{"compound": "cubic ScAl3(110) on top of monoclinic MgMoO4(110)", "method": "r2SCAN+rVV10", "shortest nearest-neighbor distance across the interface [Å]": 1.77, "potential step due to the interface dipole [eV]": -0.05}
{"compound": "TeO2", "space_group": "C2/c", "method": "r2SCAN+rVV10", "distance to the convex hull [meV per atom]": 11, "cohesive energy per atom [eV per atom]": 3.84, "density ρ [g cm⁻³]": 5.77, "formation energy with SOC [eV per atom]": -1.091, "measured": "TeO2 (P41212): cohesive energy 241.8 kcal/mol, formation enthalpy -77.1 kcal/mol (298 K); TeO2 (α (paratellurite), P41212): density 6 g/cm³ (single crystal)"}
{"compound": "Ta2WSeS5", "space_group": "Cm", "method": "r2SCAN+rVV10", "incompressibility [GPa]": 55}
{"compound": "AlLa3S6", "space_group": "Cmc2_1", "method": "AMSET without the carriers' screening of phonons (r2SCAN's bands fitted to HSE06's, with spin-orbit coupling)", "ratio of POP to total scattering rate for holes in the pristine crystal at T = 900 K [%]": 92, "ratio of the maximum p-type power factor along the best axis to the worst-axis power factor at the same carrier concentration (AMSET, 900 K)": 18.2, "p-type PF_max (AMSET, best axis, 900 K) [μW/(cm K²)]": 5.7, "electrical conductivity σ computed with AMSET for 10¹⁹ cm⁻³ hole doping at 900 K [S/cm]": 2, "μ_p from AMSET at 900 K and 10¹⁹ holes/cm³ [cm²/(V s)]": 1}
{"compound": "Cs3BiAs2O8", "space_group": "P-3m1", "method": "r2SCAN shifted to the HSE06 gap with spin–orbit coupling", "energy at which direct absorption first reaches 1 per micrometre [eV]": 4.39, "calculated absorption onset energy minus bandgap [eV]": 0.79, "energy at which direct absorption first reaches 10 per micrometre [eV]": 4.70, "α at 589 nm (direct transitions only) [per μm]": 0.00, "ideal solar cell efficiency for a 0.5 μm thick absorber with direct absorption only [%]": 0.0}
{"compound": "3C-SiC", "space_group": "F-43m", "method": "r2SCAN", "remark": "of the electrons alone, at long wavelengths", "refraction index": 2.55, "birefringence δ": 0.000, "measured": "refractive index 2.7 (3C, zincblende, 298 K); SiC (α (4H or 6H)): size of the birefringence 0.043 (single crystal, at 589 nm)"}
{"compound": "GaZr4N3", "space_group": "P63/mmc", "method": "r2SCAN", "formation enthalpy [eV per atom]": -1.61}
{"compound": "brown phase CuNd2BaO5", "method": "r2SCAN", "remark": "without LO-TO splitting", "ω_max(Γ) [1/cm]": 649}
{"compound": "PdRu2V", "space_group": "P4/mmm", "method": "r2SCAN", "hyperbolic window width [eV]": 0.00, "average interband dielectric loss factor ε″ over the 800–2500 nm band": 69}
{"compound": "MoBC", "space_group": "Cmcm", "method": "a learned potential, on a structure that the potential relaxed and DFT didn't", "V_MLIP (MLIP-relaxed geometry, not DFT-relaxed) [Å^3/atom]": 8.79, "E_f (MLIP energy and geometry, not DFT-relaxed) [eV per atom]": 0.267, "energy relative to competing phases from a machine-learning potential, on a geometry optimized with the potential but not with DFT [meV per atom]": 594}
{"compound": "GaInCo2Ir2Hf2", "space_group": "P-4m2", "method": "PET-OMat-S (machine-learned potential)", "arithmetic mean of the Voigt and Reuss shear moduli [GPa]": 57.70, "polycrystalline Young's modulus (Hill) [GPa]": 156.0, "elastic stiffness c11 [GPa]": 273.5, "elastic stiffness c12 [GPa]": 92.02, "elastic stiffness c13 [GPa]": 157.3, "elastic stiffness c33 [GPa]": 219.1}
{"compound": "ScO", "space_group": "R-3m", "method": "HSE06", "calculated band gap [eV]": 0.00}